DFT results

r²SCANh run on thallium arsenic selenide [R3m] finished: unit cell volume (hexagonal axes) = 633.4 Å³, number of atoms in the cell = 21
r²SCAN run on shandite-type Sn2Rh3S2 finished: unit cell volume (hexagonal axes) = 373.4 Å³, number of atoms in the cell = 21
r²SCAN run on Sn2CaBaTe2O12 [P21] finished: unit cell volume = 476.6 Å³, number of formula units Z = 2, volume per atom = 13.24 Å³
HSE run on LaWN3 [Pna21] finished: unit cell volume (20 atoms) = 256.2 Å³, volume per atom = 12.81 Å³